First-principles data

Q: What does DFT (r2SCAN) give for K5Np3O12 (space group P-62m)?
A: The unit cell volume is 343.2 Å³ and the number of atoms in the cell is 20.

Q: What does DFT (r2SCAN) give for BiPtSe (space group #198)?
A: The unit cell volume (12 atoms) is 275.2 Å³ and the volume per atom is 22.93 Å³.

Q: What does DFT (r2SCAN) give for HfNb3Mo2Ge4 (space group Amm2)?
A: The volume of the conventional unit cell is 329.7 Å³, the number of atoms in the cell is 20 and the volume per atom is 16.49 Å³.

Task: estimate the EAM (force field) result for B19 MoPt.
Answer: unit cell volume 63.84 Å³, number of atoms in the cell 4 and volume per atom 15.96 Å³

Task: estimate the TM result for CuAg2Sn (space group #139).
Answer: volume of the unit cell 134.1 Å³ and number of formula units Z 2

Task: estimate the DFT (r2SCAN) result for Ti2SiGe3 (space group #6).
Answer: volume of the unit cell 93.61 Å³ and number of formula units Z 1

Q: What does DFT-PBE give for antimony trioxide (space group #199)?
A: The cell volume (Z = 4) is 828.8 Å³.

Task: estimate the PBEsol+D3(BJ) result for lithium sulfide (space group #136).
Answer: unit cell volume (Z = 2) 103.3 Å³

Task: estimate the optB86b-vdW result for AlN (space group F-43m).
Answer: unit-cell volume (Z = 4) 84.58 Å³

Task: estimate the DFT-PBEsol result for FeCo3 (space group Pm-3m) (remark: doubtful).
Answer: unit cell volume 42.59 Å³ and number of atoms in the cell 4

Task: estimate the DFT (r2SCAN) result for LaMg6Sn2 (space group #123).
Answer: unit cell volume (9 atoms) 224.3 Å³

Task: estimate the r2SCAN+D3(BJ) result for Zn2SnGeAs4 (space group I-4).
Answer: cell volume V 376.2 Å³, number of formula units Z 2 and volume per atom 23.52 Å³

Task: estimate the DFT-PBEsol result for V4Co4Si3Ge (space group P-43m).
Answer: conventional cell volume (12 atoms) 156.0 Å³ and volume per atom 13.00 Å³

Q: What does PBE+D3(BJ) give for GaAl2As3 (space group I-4m2)?
A: The conventional cell volume is 274.0 Å³, the number of atoms in the cell is 12 and the volume per atom is 22.83 Å³.

Task: estimate the DFT (r2SCAN) result for Sc2HfGe3 (space group #63).
Answer: cell volume 448.6 Å³ and number of atoms in the cell 24

Q: What does rev-vdW-DF2 give for Zr2SnTiTe8 (space group #12)?
A: The conventional cell volume is 745.9 Å³ and the number of atoms in the cell is 24.

Task: estimate the DFT (r2SCAN) result for Mg2CdO3 (space group I4/mmm).
Answer: volume of the unit cell (12 atoms) 130.6 Å³

Q: What does hybrid DFT (HSE06) give for Co2FeO4 (space group Imma)?
A: The cell volume V is 280.3 Å³, the number of atoms in the cell is 28 and the volume per atom is 10.01 Å³.

Task: estimate the rev-vdW-DF2 result for ZrWN2 (space group P-6).
Answer: cell volume 140.8 Å³ and number of atoms in the cell 12

Q: What does DFT-PBEsol give for Ti2TaGe2 (space group #127)?
A: The unit cell volume is 156.9 Å³, the number of formula units Z is 2 and the volume per atom is 15.69 Å³.

Task: estimate the DFT (r2SCAN) result for antiperovskite Eu3SnO.
Answer: conventional cell volume 125.3 Å³ and number of formula units Z 1

Task: estimate the DFT (LDA) result for Ir2Ni4Sn2C (space group #123).
Answer: conventional cell volume (9 atoms) 112.8 Å³

Q: What does PET-MAD-S 1.6 (machine-learned potential) give for PdAuSn6Bi2 (space group P2)?
A: The volume of the unit cell is 260.9 Å³, the number of formula units Z is 1 and the volume per atom is 26.09 Å³.

Task: estimate the r2SCAN+U+rVV10 result for YCu2Cl6 (space group #2).
Answer: volume of the conventional unit cell 437.8 Å³, number of formula units Z 2 and volume per atom 24.32 Å³

Q: What does DFT (LDA) give for As2SiO5 (space group #36)?
A: The unit cell volume is 382.7 Å³ and the number of formula units Z is 4.

Q: What does HSEsol give for CF-type monocalcium aluminate?
A: The conventional cell volume (Z = 4) is 257.3 Å³ and the volume per atom is 9.190 Å³.

Q: What does MACE-MPA-0 (machine-learned potential) give for Au3CuSn4 (space group #12)?
A: The volume of the conventional unit cell (Z = 2) is 364.1 Å³.

Q: What does DFT (LDA) give for CoAg3C6N6 (space group #162) (remark: doubtful: it relaxed to a cell whose proportions differ from the given one's by over 8%)?
A: The volume of the conventional unit cell (Z = 1) is 250.2 Å³ and the volume per atom is 15.64 Å³.

Task: estimate the DFT (r2SCAN) result for CaPtSn2 (space group #11).
Answer: cell volume (8 atoms) 197.7 Å³

Task: estimate the SevenNet-l3i5+D3(BJ) (machine-learned potential) result for BaSrCa2Si2 (space group #31).
Answer: conventional cell volume (12 atoms) 365.8 Å³ and volume per atom 30.48 Å³

Task: estimate the PBE+D3(BJ) result for Pt3Se4Te2 (space group #156).
Answer: unit cell volume 190.0 Å³ and number of formula units Z 1

Task: estimate the DFT (LDA) result for In6AsSb5 (space group #156).
Answer: unit cell volume (12 atoms) 391.7 Å³